Simulation summary

LaHfNbO5 [P3] by r2SCAN meta-GGA → density 7.14 g/cm^3, formation energy with respect to competing phases 129 meV atom⁻¹, atomisation energy per atom 7.22 eV atom⁻¹
CaFeP [P4/nmm] by r2SCAN + SOC → magnetization due to electron spin 0.65 T
CsK2ScCl6 [R3] by r2SCAN+rVV10 → m* of holes parallel to the (001) plane 21 m₀, c-axis hole effective mass 19 m₀
amorphous 55.1PbO–23.2Nb2O5–21.7Bi2O3 (mol%) by r2SCAN+rVV10 (remark: a learned potential made the glass; this method failed its lab check; its conductivities tend to be low) → Allen–Feldman thermal conductivity κ_AF at T = 600 K 0.502 W/m-K
Tl3MnPa2S6 [C2/m] by r2SCAN+rVV10 → occupation n_6s per Tl atom 1.8, occupied Tl 6s band center relative to the valence band maximum -5.84 eV, occupation n_6p per Tl atom 1.0, occupation n_3d per Mn atom 5.3, occupied Mn 3d band center relative to the valence band maximum -3.98 eV, occupation n_6d per Pa atom 2.5
MgSnSi2O6 [C2/c], (001) surface, 10.3 Å thin film by GGA-PBEsol → conduction band minimum below the vacuum level 3.02 eV
Li2BeSiS4 [P-42c] by HSE06 hybrid DFT → theoretical smallest direct band-gap energy E_g,dir 3.66 eV, density 2.13 g/cm^3, formation energy with respect to competing phases 49 meV atom⁻¹
C15H14BrNO [P-1] by r2SCAN+rVV10 → N quadrupolar coupling constant C_Q (absolute value) 5.69 MHz, frequency of the uppermost N NQR line 4.36 MHz, EFG V_zz (Br) 74.3 ×10²¹ V/m², asymmetry parameter η of the Br EFG tensor 0.08, Br quadrupolar coupling constant C_Q (absolute value) 555 MHz, frequency of the uppermost Br NQR line 278 MHz
Ag2PbGeF8 [P2/m] by r2SCAN meta-GGA → ΔE(VB1–VB2) 0.24 eV
lutetium oxyselenide (Lu2O2Se) [P6_3/mmc] by r2SCAN meta-GGA → theoretical smallest direct band-gap energy E_g,dir 2.46 eV
BaNiF6 [R-3m], +4.5% biaxial strain in the (0001) plane, other dimensions held by SevenNet-l3i5 (machine-learned potential) → ΔE vs. the undeformed cell 16.83 meV atom⁻¹, average in-plane normal stress (+ tensile, − compressive) 3.652 GPa
Mg3Pd [P63/mmc], (11-20) surface, 11.5 Å film by SCAN+rVV10 (remark: doubtful: it includes the strain energy of another functional's geometry) → surface energy 1.09 J/m^2